{"formula": "rhombohedral Y2Mg3Zn3", "sg": "R3m", "xc": "DFT-r2SCAN", "conventional cell volume (hexagonal axes) [Å³]": 495.4, "number of formula units Z": 3}
{"formula": "monoclinic WPt2Pd2", "sg": "C2/m", "xc": "DFT-PBEsol", "conventional cell volume (10 atoms) [Å³]": 147.5}
{"formula": "monoclinic Rb2K2AuBr2Cl", "sg": "P2/m", "xc": "PET-OMat-S (machine-learned potential)", "conventional cell volume (8 atoms) [Å³]": 318.2}
{"formula": "monoclinic SrCa2Hf3N6", "sg": "C2/m", "xc": "DFT-r2SCAN", "conventional cell volume (Z = 2) [Å³]": 323.0, "volume per atom [Å³]": 13.46}
{"formula": "Hg2Ta2O7 pyrochlore", "xc": "DFT-HSE06", "conventional cell volume [Å³]": 1148, "number of formula units Z": 8}
{"formula": "orthorhombic Sc8Bi3SbS4", "sg": "Fmm2", "xc": "DFT-r2SCAN", "conventional cell volume [Å³]": 1434, "number of formula units Z": 4, "volume per atom [Å³]": 22.41}
{"formula": "monoclinic Li2B2SeS3", "sg": "C2", "xc": "DFT-HSE06", "conventional cell volume [Å³]": 245.1, "number of formula units Z": 2}
{"formula": "monoclinic Y4Sc3S8", "sg": "C2/m", "xc": "DFT-r2SCAN", "conventional cell volume [Å³]": 625.2, "number of atoms in the cell": 30, "volume per atom [Å³]": 20.84}
{"formula": "orthorhombic Co2PdPt", "sg": "Cmmm", "xc": "DFT-r2SCAN", "conventional cell volume (8 atoms) [Å³]": 105.9}
{"formula": "orthorhombic CsRuHgAs", "sg": "Pmmn", "xc": "DFT-r2SCAN", "conventional cell volume [Å³]": 239.6, "number of atoms in the cell": 8}
{"formula": "high-temperature tetragonal niobium oxide phosphate", "xc": "DFT-PBE", "conventional cell volume (Z = 2) [Å³]": 176.1, "volume per atom [Å³]": 12.58}
{"formula": "tetragonal MoCo2Al", "sg": "P4/mmm", "xc": "EAM (force field)", "remark": "doubtful: it relaxed to a cell whose proportions differ from the given one's by over 8%", "conventional cell volume [Å³]": 54.47, "number of formula units Z": 1}
{"formula": "BaUO2F4", "sg": "C2/m", "xc": "DFT-r2SCAN", "conventional cell volume (16 atoms) [Å³]": 261.4}
{"formula": "monoclinic Cu2SnSTeSe", "sg": "P21", "xc": "DFT-HSE06", "conventional cell volume [Å³]": 289.9, "number of atoms in the cell": 12, "volume per atom [Å³]": 24.16}
{"formula": "orthorhombic GdY3Cu2O8", "sg": "Amm2", "xc": "DFT-r2SCAN", "conventional cell volume [Å³]": 347.2, "number of formula units Z": 2}
{"formula": "orthorhombic LiGeNO", "sg": "Pca21", "xc": "DFT-PBEsol", "conventional cell volume (16 atoms) [Å³]": 174.4, "volume per atom [Å³]": 10.90}
{"formula": "MgLaNi2Zn2", "sg": "P-3m1", "xc": "DFT-HSE06", "conventional cell volume (Z = 1) [Å³]": 107.4, "volume per atom [Å³]": 17.90}
{"formula": "AgCu2PS4", "sg": "Pmn21", "xc": "DFT-HSE06", "conventional cell volume (16 atoms) [Å³]": 302.2}
{"formula": "hexagonal Cu3Sn", "sg": "P63/mmc", "xc": "WC", "conventional cell volume [Å³]": 111.3, "number of formula units Z": 2}
{"formula": "hexagonal TaV2C3", "sg": "P-6m2", "xc": "DFT-PBEsol", "conventional cell volume (Z = 2) [Å³]": 135.7}
{"formula": "tetragonal Li2MnO2", "sg": "P42/nmc", "xc": "DFT-r2SCAN", "conventional cell volume (Z = 2) [Å³]": 99.80}
{"formula": "cubic Cr3Pd", "sg": "Pm-3n", "xc": "DFT-HSE06", "conventional cell volume (Z = 2) [Å³]": 96.42}
{"formula": "trigonal RaSb2O6", "sg": "P-31m", "xc": "r2SCAN+D4", "conventional cell volume [Å³]": 146.6, "number of atoms in the cell": 9}
{"formula": "AuAlC2O6", "sg": "R-3", "xc": "MACE-MPA-0 (machine-learned potential)", "remark": "doubtful: it relaxed to a cell whose proportions differ from the given one's by over 8%", "conventional cell volume (hexagonal axes) [Å³]": 340.8, "number of formula units Z": 3}